Computed values

| compound | space group | theory | result |
|---|---|---|---|
| Y5B | P2/c | r²SCAN | unit cell volume 688.8 Å³; number of formula units Z 4 |
| Ta2NiS5 | Cmcm, orthorhombic | r2SCAN+rVV10 | unit cell volume (Z = 4) 630.4 Å³ |
| Si6CSnGe4 | Cm, monoclinic | GFN1-xTB (tight binding) | unit cell volume (24 atoms) 505.2 Å³; volume per atom 21.05 Å³ |
| HgCd3Se4 | Amm2, orthorhombic | PET-OMat-S (machine-learned potential) | unit cell volume 482.1 Å³; number of formula units Z 2; volume per atom 30.13 Å³ |
| TiZrHfS6 | R3, rhombohedral | r2SCAN+D3(BJ) | unit cell volume (hexagonal axes) 575.3 Å³; number of atoms in the cell 27 |
| NiErC2 | Amm2, orthorhombic | r²SCAN | unit cell volume 94.50 Å³; number of formula units Z 2 |
| Zn3Cd2MgO6 | R3, rhombohedral | PBEsol | unit cell volume (hexagonal axes, Z = 3) 471.6 Å³ |
| IrRbKCsH6 | F-43m, cubic | r2SCAN+SOC | unit cell volume 668.8 Å³; number of formula units Z 4; volume per atom 16.72 Å³ |